Simulation summary

With r²SCAN, we obtain for ZnMg3Se4 in #221 a volume of the conventional unit cell of 160.7 Å³, a number of formula units Z of 1 and a volume per atom of 20.09 Å³.
Calculations on alpha-lithium metagallate with vdW-DF-cx yield a cell volume (hexagonal axes, Z = 3) of 109.9 Å³.
Calculations on ordered Hf0.75Zr0.25S2 in #115 with MACE-MPA-0 (machine-learned potential) yield a unit cell volume (12 atoms) of 248.3 Å³.
Calculations on Be2ReB in #164 with PBEsol yield a unit cell volume of 37.88 Å³ and a number of atoms in the cell of 4.
With HSE06, we obtain for Ga3InSb4 in #6 a unit cell volume of 243.0 Å³ and a number of formula units Z of 1.
With PET-OMAD-S (machine-learned potential), we obtain for ordered Mg0.2Hg0.8S in #160 a unit cell volume (hexagonal axes, 30 atoms) of 742.0 Å³.
With r²SCAN, we obtain for SnNiCuS4 in #74 a cell volume (28 atoms) of 511.3 Å³ and a volume per atom of 18.26 Å³.
With SevenNet-0 (machine-learned potential), we obtain for NbPdAl in P63/mmc a conventional cell volume of 96.82 Å³ and a number of formula units Z of 2.
Calculations on Cd2Hg2Sr in #139 with r²SCAN+rVV10 yield a volume of the unit cell of 259.0 Å³, a number of atoms in the cell of 10 and a volume per atom of 25.90 Å³.
Calculations on Tl2EuNa in #225 with r²SCAN yield a unit-cell volume of 454.2 Å³ and a number of atoms in the cell of 16.
Calculations on AlZr5C2 in #187 with PET-OMAD-S (machine-learned potential) yield a unit cell volume of 140.3 Å³ and a number of formula units Z of 1.
Calculations on ZrK2I2Br4 in #12 with r²SCAN+rVV10 yield a conventional cell volume (18 atoms) of 634.7 Å³ and a volume per atom of 35.26 Å³.
With r²SCAN, we obtain for Hf3Cu4Si4 in Immm a unit-cell volume (22 atoms) of 319.2 Å³ and a volume per atom of 14.51 Å³.
With PBE, we obtain for palladium monosilicide in #198 a unit cell volume of 116.4 Å³ and a number of formula units Z of 4.
Calculations on Sc(SH)S in R3m with r²SCAN yield a cell volume (hexagonal axes, 12 atoms) of 237.7 Å³.
With r²SCAN, we obtain for NdZnSbO in P4/nmm a unit cell volume (8 atoms) of 166.5 Å³.
Calculations on Ru2TiTa in #123 with r²SCAN yield a conventional cell volume of 60.54 Å³ and a number of formula units Z of 1.
Calculations on Ge3C in P3m1 with PBE yield a volume of the unit cell (8 atoms) of 142.2 Å³.
With HSE06, we obtain for ZrTlAl2 in P4/mmm a unit cell volume of 77.17 Å³, a number of formula units Z of 1 and a volume per atom of 19.29 Å³.
Calculations on Zr3MgN4 in #139 with MACE-MPA-0 (machine-learned potential) yield a unit-cell volume (Z = 2) of 188.9 Å³.
Calculations on BiMgKCl6 in #149 with r²SCAN+D3(BJ)-ATM yield a unit cell volume (Z = 1) of 264.5 Å³.
Calculations on SnSi3O8 in P2 with MACE-MPA-0 (machine-learned potential) yield a volume of the conventional unit cell of 107.2 Å³ and a number of formula units Z of 1.
Calculations on elemental selenium in #55 with optB86b-vdW yield a volume of the unit cell (4 atoms) of 96.64 Å³.
With PBEsol, we obtain for Mg3Te2S in #9 a unit-cell volume (24 atoms) of 702.0 Å³.
Calculations on Re2MoSe4 in #2 with r²SCAN+rVV10 yield a cell volume V of 295.5 Å³ and a number of atoms in the cell of 14.
With r²SCAN+D3(BJ), we obtain for CBr3F3Ge in C2/m a unit cell volume of 783.2 Å³ and a number of atoms in the cell of 32.
With r²SCAN, we obtain for Au8In2Bi in P-1 a volume of the unit cell (Z = 1) of 225.1 Å³ and a volume per atom of 20.46 Å³.
Calculations on cesium hexafluorotitanate(IV) in #164 with revPBE0+SOC yield a volume of the conventional unit cell (Z = 1) of 189.8 Å³.
Calculations on AlBS3 in #15 with HSEsol yield a conventional cell volume of 605.2 Å³ and a number of formula units Z of 8.
With r²SCAN+rVV10, we obtain for TaO2(ClO2) in P21/m a volume of the unit cell (12 atoms) of 172.2 Å³.
With HSE06+D3, we obtain for Al2BeSiN4 in #121 a unit-cell volume of 146.2 Å³ and a number of formula units Z of 2.
Calculations on SrCaPd2Al4Si2 in C2 with PET-OMAD-S (machine-learned potential) yield a volume of the conventional unit cell (20 atoms) of 373.3 Å³.